DFT results

Task: estimate the r²SCAN result for Au3AlBi2 (Pm).
Answer: conventional cell volume (6 atoms) 132.4 Å³ and volume per atom 22.07 Å³

Task: estimate the GGA-PBEsol result for orthorhombic Co$_6$Fe$_3$Al$_2$In (Immm).
Answer: conventional cell volume (Z = 2) 280.3 Å³